Simulation summary

Compound & Method & Remark & n-type Schottky barrier height [eV] & p-type Schottky barrier height [eV] \\
\hline
HfW$_{2}$ (110) [Fd$\bar{3}$m]/AlSb (110) [F$\bar{4}$3m] Schottky contact & r²SCAN+rVV10 with HSE06 band edges & this method failed a lab check: a barrier's change between two metals on one substrate & 0.689 & 0.865 \\
Nb on AlN(0001) & r²SCAN with HSE06 band edges & this method failed its lab check & 2.85 & 2.76 \\